Q: What does DFT-r2SCAN give for Hf$_{2}$Zr$_{3}$Fe$_{2}$ in C2/m, no. 12?
A: The Bader partial charge averaged over Hf sites is 0.57 e, the Bader partial charge averaged over Zr sites is 0.89 e and the Bader partial charge averaged over Fe sites is -1.91 e.

Task: estimate the DFT-r2SCAN result for Sc$_{3}$AgAu$_{2}$ in P4/mmm, no. 123.
Answer: Bader partial charge averaged over Sc sites 1.62 e, Bader partial charge averaged over Ag sites -1.42 e and Bader partial charge averaged over Au sites -1.73 e